Calculated properties

Q: What does strained cells' stresses (r²SCAN+rVV10) give for Zn2TeS (space group Cm)?
A: The longitudinal elastic modulus (AMSET input) is 103 GPa.

Q: What does strained cells' stresses (r²SCAN) give for Cu$_4$MgNb$_2$Te$_8$ (space group #115)?
A: The longitudinal elastic modulus (AMSET input) is 30 GPa.